Computed values

tungstenite (tungsten disulfide) (#194), Ti atom occupying a W lattice site (Ti_W), under the most favorable growth conditions for the defect
functional: r²SCAN+rVV10 with HSE06 band edges
formation energy with Fermi level at valence band top (charge +1): 1.69 eV
formation energy with Fermi level at valence band top (charge 0): 0.96 eV
formation energy with Fermi level at valence band top (charge -1): 1.30 eV
formation energy with Fermi level at valence band top (charge -2): 2.15 eV

Zn₃Mg₂SeS₄ (#119), N atom occupying a S lattice site (N_S), Wyckoff position 4f (0, 0.5, 0.64), growth conditions most favorable for the defect
functional: r²SCAN with HSE06 band edges
formation energy with Fermi level at valence band top (charge +2): 2.48 eV
formation energy with Fermi level at valence band top (charge 0): 2.61 eV
formation energy with Fermi level at valence band top (charge -1): 3.45 eV

Li8TaNb7O24 (R3), N on O's site, site 9b at 0.15 0.67 0.72, in the growth that favours it most
functional: r²SCAN with HSE06 band edges
formation energy with Fermi level at valence band top (charge +3): -3.58 eV
formation energy with Fermi level at valence band top (charge +2): -1.69 eV
formation energy with Fermi level at valence band top (charge 0): 2.85 eV
formation energy with Fermi level at valence band top (charge -1): 4.84 eV

CaSc₂O₄ (calcium scandate) (#227), Ca interstitial (Caᵢ), under the most favorable growth conditions for the defect
functional: r²SCAN with HSE06 band edges
remark: further charges may be stable
formation energy with Fermi level at valence band top (charge +2): -6.79 eV

cubic Y2O3 (Ia-3), Na on Y's site, site 8a at 0 0 0, in the growth that favours it most
functional: r²SCAN with HSE06 band edges
remark: further charges may be stable
formation energy with Fermi level at valence band top (charge 0): 4.17 eV
formation energy with Fermi level at valence band top (charge -1): 4.56 eV
formation energy with Fermi level at valence band top (charge -2): 6.07 eV

CdTe (P6422), In on Cd's site, in the growth that favours it most
functional: r²SCAN+rVV10 with HSE06 band edges
formation energy with Fermi level at valence band top (charge +1): -0.36 eV
formation energy with Fermi level at valence band top (charge 0): 0.56 eV
formation energy with Fermi level at valence band top (charge -1): 1.93 eV

brannerite-type zinc metavanadate (#12), Zn interstitial (Znᵢ), under the most favorable growth conditions for the defect
functional: r²SCAN with HSE06 band edges
remark: further charges may be stable
formation energy with Fermi level at valence band top (charge +2): -3.12 eV
formation energy with Fermi level at valence band top (charge +1): -0.61 eV

Cd₃Se₂S (#9), N atom occupying a S lattice site (N_S), under the most favorable growth conditions for the defect
functional: r²SCAN+rVV10 with HSE06 band edges
formation energy with Fermi level at valence band top (charge +3): 3.55 eV
formation energy with Fermi level at valence band top (charge +2): 3.44 eV
formation energy with Fermi level at valence band top (charge 0): 3.53 eV
formation energy with Fermi level at valence band top (charge -1): 3.73 eV